DFT results

At the r²SCAN level, trigonal Ge₂La₆S₁₄Zn (space group P3) shows a shear elastic modulus of 30.4 GPa, a Young's modulus (Y) of 78.6 GPa, a transverse contraction ratio of 0.29, a calculated density of 4.55 g/cc, a modulus of hydrostatic compression of 63.3 GPa and a Ranganathan–Ostoja-Starzewski anisotropy index of 0.19.
According to r²SCAN, Ti4Al2CO (space group Pmma) has a shear elastic modulus of 122 GPa and a Young's modulus (Y) of 290 GPa.
According to r²SCAN+rVV10, monoclinic Ca₂SrTe₄Y (space group P2/m) has a shear elastic modulus of 28.4 GPa, a Young's modulus (Y) of 70.7 GPa, a transverse contraction ratio of 0.24, a calculated density of 4.97 g/cc, a modulus of hydrostatic compression of 46.0 GPa and a Ranganathan–Ostoja-Starzewski anisotropy index of 1.2.
According to r²SCAN, monoclinic O₄PtSn (space group P2/m) has a shear elastic modulus of 92 GPa and a Young's modulus (Y) of 241 GPa.
At the r²SCAN level, Nb2Pd3Se8 (space group Pbam) shows a shear elastic modulus of 17 GPa and a Young's modulus (Y) of 42 GPa.
At the r²SCAN level, orthorhombic Se₂SrZn (space group Pnma) shows a shear elastic modulus of 26 GPa and a Young's modulus (Y) of 65 GPa.
According to r²SCAN, tetragonal BaCa₂CuLa (space group P4/mmm) has a shear elastic modulus of 12.9 GPa, a Young's modulus (Y) of 32.5 GPa, a transverse contraction ratio of 0.26, a calculated density of 3.52 g/cc, a modulus of hydrostatic compression of 22.8 GPa and a Ranganathan–Ostoja-Starzewski anisotropy index of 0.33.
At the r²SCAN+U level, rhombohedral CuLaO₃ shows a shear elastic modulus of 71 GPa and a Young's modulus (Y) of 187 GPa.
At the r²SCAN level, olivine AsLiMgO₄ shows a shear elastic modulus of 57.9 GPa, a Young's modulus (Y) of 142 GPa, a transverse contraction ratio of 0.23, a calculated density of 3.75 g/cc, a modulus of hydrostatic compression of 87.9 GPa and a Ranganathan–Ostoja-Starzewski anisotropy index of 0.18.
At the r²SCAN level, Ti3Ni3N (space group Fd-3m) shows a shear elastic modulus of 111 GPa, a Young's modulus (Y) of 283 GPa, a transverse contraction ratio of 0.28, a calculated density of 6.74 g/cc, a modulus of hydrostatic compression of 216 GPa and a Ranganathan–Ostoja-Starzewski anisotropy index of 0.10.
At the r²SCAN level, Y3Mg3Rh2Ir (space group P-62m) shows a shear elastic modulus of 36.6 GPa, a Young's modulus (Y) of 96.7 GPa, a transverse contraction ratio of 0.32, a calculated density of 6.62 g/cc, a modulus of hydrostatic compression of 89.6 GPa and a Ranganathan–Ostoja-Starzewski anisotropy index of 0.30.
According to r²SCAN, tetragonal Si₂Y has a shear elastic modulus of 19.9 GPa, a Young's modulus (Y) of 55.8 GPa, a transverse contraction ratio of 0.40, a calculated density of 4.19 g/cc, a modulus of hydrostatic compression of 92.4 GPa and a Ranganathan–Ostoja-Starzewski anisotropy index of 2.1. Experiment gives it a density of 4.39 g/cm³ (tetragonal, theoretical density).